Simulation summary

Crystal, Symmetry, Theory, AFQMC bulk modulus [GPa], V_AFQMC [Å³/atom], Volume correction ΔV/V from AFQMC [%]
RuSi₄P₄, "P1, no. 1", AFQMC on the volume (with the RPA's size correction), 131.9, 16.66, -1.0